First-principles data

Q: What does r2SCAN give for TaNiZn in P-62m?
A: The CIE 1976 lightness is 79, the a* is 1, the b* is 0.00 and the metric chroma C*_ab is 1.

Q: What does r2SCAN give for TaPd2Cu2 in C2/m?
A: The CIE 1976 lightness is 78, the a* is 1, the b* is 2 and the metric chroma C*_ab is 3.

Q: What does r2SCAN give for Ni9AlGe2 in P4/mmm?
A: The CIE 1976 lightness is 86, the a* is -2, the b* is 6 and the metric chroma C*_ab is 6.

Q: What does r2SCAN give for Zn4Al3 in C2/m?
A: The CIE 1976 lightness is 94, the a* is 0.00, the b* is -1 and the metric chroma C*_ab is 1.